compound	symmetry	method	remark	result
ordered AlSb0.5As0.5	Pmn21	r2SCAN+rVV10	-	unit cell volume (8 atoms) 206.2 Å³; volume per atom 25.78 Å³
Ga2 Pd1 Sc2	Amm2	PBEsol	-	unit cell volume 175.9 Å³; number of formula units Z 2; volume per atom 17.59 Å³
N5 Sc4 Y1	Immm	r²SCAN	-	unit cell volume 242.6 Å³; number of atoms in the cell 20; volume per atom 12.13 Å³
Ge3 Si4 Sn1	Pm-3m	PBEsol	-	unit cell volume 148.5 Å³; number of formula units Z 1; volume per atom 18.56 Å³
Mg3 Pb1 S1 Se2 Te1	Cm	MACE-MPA-0 (machine-learned potential)	-	unit cell volume (16 atoms) 483.2 Å³; volume per atom 30.20 Å³
Ca3 La4 Mg3	P2/m	PET-MAD-S 1.6 (machine-learned potential)	doubtful: the cells may differ in a second way, such as a distortion that only some of them made, so their differences needn't come from the stated change	unit cell volume (10 atoms) 338.1 Å³
Zr2Nb2CN3	R3m	SevenNet-0 (machine-learned potential)	-	unit cell volume (hexagonal axes, Z = 3) 282.2 Å³
C2 W3	Pnma	r²SCAN	-	unit cell volume 231.2 Å³; number of formula units Z 4; volume per atom 11.56 Å³
Ru2 Ta1 Zr1	P4/mmm	r²SCAN	-	unit cell volume (Z = 1) 66.01 Å³; volume per atom 16.50 Å³
Cu1 N3 Ti4	P63/mmc	r²SCAN	-	unit cell volume (Z = 2) 175.2 Å³; volume per atom 10.95 Å³
smithsonite (zinc carbonate)	-	MACE-MPA-0 (machine-learned potential)	-	unit cell volume (hexagonal axes, Z = 6) 296.2 Å³
Cu1 Ge1 Pr1	P63/mmc	r²SCAN	-	unit cell volume 127.3 Å³; number of formula units Z 2
Er1 Pt2	Fd-3m	r²SCAN	-	unit cell volume 439.0 Å³; number of atoms in the cell 24
Co2 O5 Rb3	C2/m	r2SCAN+U	-	unit cell volume (40 atoms) 759.2 Å³; volume per atom 18.98 Å³
Ge2 O6 Ti1 Zr1	Pmm2	SevenNet-l3i5 (machine-learned potential)	-	unit cell volume 137.3 Å³; number of formula units Z 1
zinc-blende ZnSe	F-43m	PET-OMAD-S (machine-learned potential)	-	unit cell volume 179.0 Å³; number of formula units Z 4
fluorite-type platinum dialuminide	-	PBEsol	-	unit cell volume 204.6 Å³; number of atoms in the cell 12
Ca1 O6 Pb1 Ti2	P4/mmm	PET-OMAD-S (machine-learned potential)	-	unit cell volume (Z = 1) 116.7 Å³
B6 Ca1 Cr2	Immm	PBEsol	-	unit cell volume 162.1 Å³; number of atoms in the cell 18
Pt2 Sr1 Y1 Zn2	P-3m1	r²SCAN	-	unit cell volume (6 atoms) 130.6 Å³
Ag1 Cu1 Na6 O4	R-3	PBE	-	unit cell volume (hexagonal axes, Z = 3) 573.0 Å³
NaCl-type aluminum arsenide	-	LAK	-	unit cell volume (8 atoms) 147.5 Å³; volume per atom 18.44 Å³
Ir3 Ti5	P4/mmm	AM05	-	unit cell volume (Z = 1) 118.3 Å³
C2H4AgN5O5	Cc	r2SCAN+rVV10	-	unit cell volume 658.9 Å³; number of formula units Z 4
Pb3 Se2 Sn2 Te3	R3m	PBEsol	-	unit cell volume (hexagonal axes) 912.7 Å³; number of formula units Z 3; volume per atom 30.42 Å³
S1 Se1 Zn2	R3m	PBE+D3	-	unit cell volume (hexagonal axes) 257.9 Å³; number of formula units Z 3
Al1 Cu1 P4	P41	r²SCAN	-	unit cell volume 454.3 Å³; number of formula units Z 4
In4GaSbAs4	Imm2	PBEsol	-	unit cell volume 563.0 Å³; number of formula units Z 2
Na1 Pb1	Pm-3m	PBEsol	-	unit cell volume 54.15 Å³; number of formula units Z 1; volume per atom 27.07 Å³
cubic zirconium(IV) nitride	-	r²SCAN	-	unit cell volume 311.2 Å³; number of formula units Z 4
Nb1 Te4 W1	Cm	rev-vdW-DF2	-	unit cell volume 309.7 Å³; number of formula units Z 2; volume per atom 25.81 Å³
C6H8As2	P21/c	HSE06+D3	-	unit cell volume 357.1 Å³; number of formula units Z 2